Compound  Space group  Method  Result
V2TiAg2Se6  No. 12  DFT-r2SCAN  saturation magnetization 0.20 T; Fermi-level spin polarization 93 %
PaCrS4  No. 15  DFT-r2SCAN  saturation magnetization 0.25 T